compound, space group, case, theory, remark, surface energy [J/m2]
La2Pd4P3, I-4m2, "(114) surface, ending in Pd over P", r2SCAN meta-GGA, -, 1.12
potassium sodium aluminum fluoride KNa₁₁Al₄F₂₄, P1, (011) facet, r2SCAN meta-GGA, perhaps lowered by a distortion, 0.52
platinum telluride Pt₃Te₈, R3̄, (101̄1) facet, r2SCAN+rVV10, -, 0.53
Si5O(PO4)6, R-3, (10-11) surface, r2SCAN+rVV10, -, 1.45
ThRuSi3, I4mm, (112) surface, r2SCAN meta-GGA, -, 1.54
potassium terbium fluoride K₃TbF₆, P2₁/c, (101̄) facet, r2SCAN meta-GGA, -, 0.36
indium aluminum antimonide InAl₂Sb₃, Imm2, "(010) facet, slab thickness = 6.7 Å", r2SCAN meta-GGA, -, 0.65
RhCo2Ni2Al5, P4/mmm, "(101) surface, 8.4 Å film", PET-OMat-S (machine-learned potential), -, 2.37
BiCu₂SbSe₄(103) surface, Pmn2₁, -, r2SCAN+D4, -, 0.42
TiVTc4, P4/mmm, (213) surface, DFT (PBEsol), -, 3.17
gamma2-Mn5Al8, R3m, (11-20) surface, r2SCAN meta-GGA, -, 1.36
mercury platinum indium selenide Hg₇PtIn₃₂Se₂₄, P1, (1̄21) facet, r2SCAN+rVV10, -, 0.42
Ta3SiC2, P63/mmc, "(0001) surface, ending in half a plane of Si over Ta", r2SCAN meta-GGA, -, 2.35
Nb2Ru, P-3m1, "(10-10) surface, ending in NbRu over 2 Nb", r2SCAN meta-GGA, -, 2.72
Tl₂Ge₂S₅(100) surface, C2/c, -, r2SCAN meta-GGA, -, 0.15
theta-tantalum nitride(112̄0) surface, P6̄m2, -, r2SCAN meta-GGA, -, 3.48